Y2CuAg (#225) was studied in r²SCAN, where its interband ε2 (3 eV) equals 6.1 and its interband ε2 (5 eV) equals 6.4.
La2Ni4CuGa3 (#115) was studied in r²SCAN, where its reflectance (450 nm) equals 51 %, its reflectance (550 nm) equals 61 %, its reflectance (633 nm) equals 62 % and its reflectance (650 nm) equals 63 %.
Bi3InTe6 (#160) was studied in G₀W₀@r²SCAN, where its computed band gap by G0W0 equals 0.54 eV.
Cs2GeCl4Br2 (I4/mmm) was studied in HSE06, where its computed band gap equals 3.03 eV.
Mg2Ni4C (I41/amd) was studied in r²SCAN, where its net magnetic moment equals 0.00 μB per atom.
C4H6ON2S2 (#2) was studied in r²SCAN+rVV10, where its elastic constant (C24) equals -0.9 GPa, its elastic constant (C25) equals 0.2 GPa, its elastic constant (C26) equals -0.3 GPa, its elastic constant (C34) equals 2.1 GPa, its elastic constant (C35) equals 2.7 GPa and its elastic constant (C36) equals -1.1 GPa.
CsMnP (#129) was studied in r²SCAN+rVV10, where its nearest neighbours (Mn–P) equals 2.49 Å and its nearest neighbours (Cs–P) equals 3.47 Å.
Within r²SCAN+rVV10, USb2O6 (#12) is found to have a hole mass (at 19° from [10−1]) of 0.63 m_e, a hole mass (along b) of 1.2 m_e and a hole mass (at 31° from [101]) of 1.9 m_e.
Cr(SeO3)F (#2) was studied in r²SCAN+U, where its nearest neighbours (Se–O) equals 1.65 Å and its nearest neighbours (Cr–F) equals 1.93 Å.
Within r²SCAN, BaAg3Al (Cmcm) is found to have a nearest neighbours (Al–Al) of 2.72 Å, a nearest neighbours (Ag–Al) of 2.73 Å and a nearest neighbours (Ba–Ag) of 3.35 Å.
Within r²SCAN with HSE06 band edges, a Na vacancy in Na5Nd4Si4O16F (#82) (2a site (0, 0, 0), most favorable growth conditions for the defect) (remark: further charges may be stable) is found to have a formation energy with Fermi level at valence band top (charge 0) of 1.73 eV and a formation energy with Fermi level at valence band top (charge -1) of 3.03 eV.
CaPtP (#109) was studied in r²SCAN, where its mean Bader charge (Ca) equals 1.46 e, its mean Bader charge (Pt) equals -0.91 e and its mean Bader charge (P) equals -0.55 e.
NbMo6 (#69) was studied in r²SCAN+SOC, where its computed band gap equals 0.00 eV.
Within r²SCAN+rVV10, Fr2TlAgI6 (#225) is found to have a volume of 42.1 Å³ per atom.
KSr2MnBr8 (#10) was studied in r²SCAN+U+rVV10, where its electron mass (normal to the bc plane) equals 7.4 m_e and its electron mass (along b) equals 43 m_e.
Holes in Ag2SiTe3 (#36) was studied in HSE06+SOC, where its highest power factor over relaxation time (300 K) equals 7.1 ×10¹⁰ W/(m K² s), its highest power factor over relaxation time (600 K) equals 19 ×10¹⁰ W/(m K² s) and its highest power factor over relaxation time (900 K) equals 29 ×10¹⁰ W/(m K² s).
V4AuSiC2 (P-6m2) was studied in r²SCAN, where its width of hyperbolic range equals 0.00 eV and its mean interband ε2 from 800 to 2500 nm equals 44.
ZnInCrSe4 (Imma) was studied in r²SCAN shifted to the HSE06 gap, where its refractive index at 589 nm (along a) equals 3.57, its refractive index at 589 nm (along b) equals 3.53 and its refractive index at 589 nm (along c) equals 3.54.
Within r²SCAN shifted to the HSE06 gap, BaMg2F6 (#123) is found to have an onset of direct absorption at 1 per μm of 9.57 eV, a computed onset above band gap of 0.18 eV, an onset of direct absorption at 10 per μm of 10.13 eV, a direct absorption at 589 nm of 0.00 per μm and an efficiency of an ideal solar cell 0.5 μm thick by direct absorption of 0.0 %.
Within r²SCAN, La8Sn4O3 (P4mm) is found to have a volume of 28.4 Å³ per atom.
Within r²SCAN, Ti5WZn4 (P4/mmm) is found to have a states at the Fermi level of 0.51 per eV per atom.
Y3BiS2 (#164) was studied in HSE06, where its computed band gap with spin-orbit coupling equals 0.00 eV.
CsYAs2S7 (#5) was studied in r²SCAN+rVV10, where its electrons per atom (filled shells, Cs 5p) equals 6.0, its band centre from the valence band top (filled shells, Cs 5p) equals -7.11 eV, its electrons per atom (filled shells, Y 4d) equals 1.7, its electrons per atom (filled shells, As 4s) equals 1.4, its band centre from the valence band top (filled shells, As 4s) equals -12.72 eV and its electrons per atom (filled shells, As 4p) equals 2.7.
V2Mo13 (#2) was studied in r²SCAN, where its plasma frequency equals 6.66 eV, its rms Fermi velocity equals 7.24 ×10⁵ m/s, its resistivity times mean free path equals 8.55 ×10⁻¹⁶ Ω m², its lowest plasma frequency equals 6.30 eV, its highest plasma frequency equals 6.90 eV and its resistivity times mean free path along best axis equals 8.15 ×10⁻¹⁶ Ω m².
NaPbBiSe3 (#44) was studied in r²SCAN+rVV10, where its volume equals 27.1 Å³ per atom.
Within r²SCAN+rVV10, a random alloy of Pb0.111Mg0.889Se (#225) is found to have a formation energy of -1.35 eV per atom.
CdSe (#136) (shear strain of +1.2% between the [110] and [001] directions) was studied in MACE-MPA-0 (machine-learned potential) (remark: without LO-TO splitting), where its highest zone-center phonon frequency equals 178 cm⁻¹.
V2RhIr3 (#65) was studied in r²SCAN+SOC, where its orbital moments (spins along a, V) equals 0.002 μB, its orbital moments (spins along a, Rh) equals 0.009 μB and its orbital moments (spins along c, V) equals 0.012 μB.
Rb2KAu3Sb2 (#166) was studied in r²SCAN+rVV10, where its formation energy equals -0.49 eV per atom.
Within r²SCAN, MgCd2HgS4 (#156) is found to have a lattice constant a of 4.139 Å and a lattice constant c of 13.44 Å.
Within r²SCAN, Fe4Ni2GeSi (P-4m2) is found to have a resistivity times mean free path along worst axis of 10.6 ×10⁻¹⁶ Ω m² and a spin polarisation of current of 83 %.
Zn4V2O9 (P-3c1) was studied in r²SCAN, where its strongest infrared line equals 583 cm-1, its strongest infrared line's intensity equals 6402 km/mol, its total infrared intensity equals 17223 km/mol and its highest polar longitudinal frequency equals 776 cm-1.